| formula | theory | electron barrier from the first layer into the second [eV] | hole barrier from the first layer into the second [eV] | computed first layer's gap [eV] | computed second layer's gap [eV] |
|---|---|---|---|---|---|
| In0.75Ga0.25As/In0.75Al0.25As heterostructure grown on In0.625Al0.375As(001) | HSE06 + spin-orbit coupling | 0.311 | 0.121 | 0.435 | 0.866 |
| In0.8125Ga0.1875As/In0.125Al0.875As0.625Sb0.375 heterostructure grown on InP(001) | HSE06 + spin-orbit coupling | 1.06 | 0.106 | 0.421 | 1.59 |
| Al0.4375Ga0.5625As0.8125P0.1875/GaAs heterostructure grown on GaAs(110) | HSE06 + spin-orbit coupling | -0.320 | -0.324 | 1.948 | 1.304 |
| GaAs0.75P0.0625Sb0.1875/In0.3125Al0.6875As0.6875P0.3125 heterostructure grown on In0.6875Al0.3125P(001) | HSE06 + spin-orbit coupling | 0.335 | 0.653 | 0.951 | 1.940 |